{"formula": "AgAuAl₂O₄", "sg": "No. 5", "xc": "MACE-MPA-0+D3(BJ) (machine-learned potential)", "unit-cell volume (Z = 2) [Å³]": 263.1}
{"formula": "Ti₇W₆", "sg": "No. 166", "xc": "SevenNet-l3i5 (machine-learned potential)", "unit-cell volume (hexagonal axes) [Å³]": 681.2, "number of atoms in the cell": 39}